First-principles data

Calculations on As3Ni2Sb (space group Pm) with r²SCAN yield an average atomic basin volume of nickel from Bader analysis of 12.2 Å^3, an average atomic basin volume of antimony from Bader analysis of 21.8 Å^3 and an average atomic basin volume of arsenic from Bader analysis of 19.5 Å^3.
Calculations on AgInMgS2Se (space group Cm) with r²SCAN yield an elastic-constant Debye temperature TD of 219.1 K.
With HSE06, we obtain for C2Er2Te (space group C2/c) a ΔHf of -0.8 eV atom⁻¹.
Calculations on O6RhRuSr2 (space group R-3) with r²SCAN yield a bulk/shear modulus ratio of 2.74, a longitudinal wave velocity of 6.42 km s⁻¹, a vt of 3.18 km s⁻¹, a Debye-averaged speed of sound of 3.57 km s⁻¹, a ΘD of 463 K and a κph,min of 1.3 W m-1 K-1.
With r²SCAN, we obtain for Bi24O41V2 (space group P222) a per-atom electron population of the occupied O(2p) states of 5.0 and an O 2p-band center vs. VBM (occupied states) of -3.06 eV.
Calculations on a substitutional carbon impurity at the arsenic site in AsBa2Li2Sb (space group P-6m2) with r2SCAN+rVV10 with HSE06 band edges yield an unpaired-spin count for q = +2 of 1, an unpaired-spin count for q = 0 of 1 and an unpaired-spin count for q = -1 of 0.00.
Calculations on HfTi on amorphous SiO2 with r²SCAN (remark: a learned potential made the glass) yield a gate electrode EWF of 3.70 eV, a vacuum work function of the electrode cleaved from the insulator of 3.42 eV and an ideal work of separation with unrelaxed surfaces of 3.73 J/m2.
Calculations on Ca2AgOsO6 (space group R3) with r²SCAN yield a μ_0M_s of 0.087 T and a spin polarization at the Fermi level of 100 %.
Calculations on electron carriers in BiO9P3 (space group P2_1/c) with r2SCAN + SOC yield a Seebeck coefficient α for a doping density of 1e+18/cm³ at 900 K of -776 μV/K, a Seebeck coefficient α for a doping density of 1e+19/cm³ at 900 K of -577 μV/K, a Seebeck coefficient α for a doping density of 1e+20/cm³ at 900 K of -378 μV/K and a Seebeck coefficient α for a doping density of 1e+21/cm³ at 900 K of -178 μV/K.
With r²SCAN, we obtain for Ir3MgRu2 (space group P4mm) a bulk modulus of 259 GPa.
With r2SCAN with HSE06 band edges, we obtain for O vacancy in Y(SeO3)F (space group P21/m) (site 2e at 0.08 0.25 0.48) (remark: further charges may be stable) an emission bandwidth at 300 K for electron capture by a center of charge +1 of 0.70 eV.
Calculations on Ir3RhSb4Sr2 (space group P-4m2) with r²SCAN yield a per-atom electron population of the occupied Rh(4d) states of 8.6, a centroid of the occupied Rh 4d PDOS (EF = 0) of -2.58 eV, a per-atom electron population of the occupied Ir(5d) states of 8.3, a centroid of the occupied Ir 5d PDOS (EF = 0) of -2.85 eV, a per-atom electron population of the occupied Sb(5s) states of 1.6 and a centroid of the occupied Sb 5s PDOS (EF = 0) of -10.30 eV.